First-principles data

Ba2BiSbS6 in C2/m was studied in SevenNet-0 (machine-learned potential), where its cell volume (20 atoms) equals 551.7 Å³.

PdPb4 in Ccce was studied in PBEsol, where its unit cell volume (20 atoms) equals 537.2 Å³ and its volume per atom equals 26.86 Å³.

Pd5TlP in P4/mmm was studied in r2SCAN, where its unit cell volume equals 111.2 Å³, its number of atoms in the cell equals 7 and its volume per atom equals 15.89 Å³.

WMoZn12 in R-3m was studied in PW91, where its unit-cell volume (hexagonal axes) equals 676.9 Å³, its number of formula units Z equals 3 and its volume per atom equals 16.12 Å³.

Within r2SCAN, Ca4Pu3TiN8 in R-3m is found to have a unit cell volume (hexagonal axes, Z = 3) of 680.2 Å³ and a volume per atom of 14.17 Å³.

Within HSE06, CdGaSbS in R3m is found to have a volume of the conventional unit cell (hexagonal axes) of 327.5 Å³, a number of formula units Z of 3 and a volume per atom of 27.29 Å³.

Within PBEsol, Pb3SeTe2 in P-3m1 is found to have a unit cell volume of 189.9 Å³ and a number of formula units Z of 1.

Within r2SCAN, Ag2V2Te3 in P6_3/mmc is found to have a volume of the conventional unit cell of 330.8 Å³ and a number of atoms in the cell of 14.

YSc3Te6 in Fdd2 was studied in r2SCAN+rVV10, where its cell volume (80 atoms) equals 2464 Å³ and its volume per atom equals 30.80 Å³.

Within r2SCAN, Cu2Au2Sb in P4/mbm is found to have a unit cell volume of 167.6 Å³ and a number of formula units Z of 2.

Within r2SCAN, Na2Sc24Sb6N21 in C2/m is found to have a cell volume of 1504 Å³ and a number of formula units Z of 2.

Within LDA, KBiSTe in Cm is found to have a unit-cell volume (Z = 8) of 980.3 Å³.

Within r2SCAN, Ag7CuF12 in R-3 is found to have a unit-cell volume (hexagonal axes, Z = 3) of 856.2 Å³.

Within r2SCAN, BaCN2 in R3m is found to have a unit cell volume (hexagonal axes) of 486.5 Å³, a number of atoms in the cell of 24 and a volume per atom of 20.27 Å³.

Ba4Y4SbAs3 in Amm2 was studied in PBEsol, where its cell volume equals 742.7 Å³, its number of formula units Z equals 2 and its volume per atom equals 30.95 Å³.

Co2Pt3 in I4/mmm was studied in r2SCAN, where its cell volume V equals 137.5 Å³ and its number of atoms in the cell equals 10.

Within r2SCAN, Pb3Zn3STe5 in P3m1 is found to have a unit cell volume (12 atoms) of 418.5 Å³.

Within PBEsol, Au7Co in Fm-3m (remark: not the ground state) is found to have a unit cell volume of 525.0 Å³ and a number of formula units Z of 4.

Al7BSb8 in Imm2 was studied in HSE06, where its volume of the conventional unit cell equals 937.1 Å³ and its number of formula units Z equals 2.

Within r2SCAN, Cu4Al3 in Cmcm is found to have a unit cell volume (Z = 4) of 354.5 Å³.

Within PBEsol, wurtzite CdTe in P6_3mc is found to have a unit cell volume of 136.7 Å³, a number of atoms in the cell of 4 and a volume per atom of 34.18 Å³.

lonsdaleite Ge was studied in MACE-MPA-0 (machine-learned potential), where its unit-cell volume (4 atoms) equals 94.29 Å³.

SrAlGaPo4 in I222 was studied in HISS, where its volume of the conventional unit cell equals 501.3 Å³, its number of atoms in the cell equals 14 and its volume per atom equals 35.81 Å³.

Sr2MgTe3 in P-3m1 was studied in r2SCAN, where its conventional cell volume (Z = 1) equals 202.0 Å³.

Within r2SCAN, Ti2NbSn in Cmcm is found to have a conventional cell volume (Z = 4) of 288.2 Å³.

B1 SrS was studied in PET-MAD-S 1.6 (machine-learned potential), where its cell volume (Z = 4) equals 221.2 Å³ and its volume per atom equals 27.65 Å³.

Within PBEsol, CuAlO2 in P3m1 is found to have a unit-cell volume (Z = 1) of 43.76 Å³.

PdAg7 in Pmm2 was studied in PBEsol, where its unit-cell volume (8 atoms) equals 130.8 Å³ and its volume per atom equals 16.36 Å³.

Within r2SCAN+rVV10, Ac2NCl3 in Ibam is found to have a conventional cell volume of 633.4 Å³ and a number of formula units Z of 4.

Ga2BP3 in P3m1 was studied in PBEsol, where its unit cell volume (Z = 1) equals 102.9 Å³.

Ca3La3Al2GaSi3 in C2 was studied in HSE06, where its unit cell volume (Z = 2) equals 637.3 Å³ and its volume per atom equals 26.55 Å³.

Within OFR2, Hg2CaGe in Fm-3m is found to have a cell volume (16 atoms) of 359.4 Å³ and a volume per atom of 22.46 Å³.